Computed values

r2SCAN+rVV10 gives Se<sub>3</sub>Sn in #11 a volume of the unit cell (8 atoms) of 220.7 Å³.
MACE-MPA-0 (machine-learned potential) predicts that Hf<sub>3</sub>NbO<sub>8</sub> in #10 has a volume of the unit cell of 152.1 Å³ and a number of formula units Z of 1.
r2SCAN+rVV10 gives WOI4 in P-1 a volume of the unit cell (Z = 1) of 185.4 Å³.
r²SCAN predicts that CoIn<sub>5</sub>Yb in #123 has a volume of the unit cell (Z = 1) of 153.5 Å³.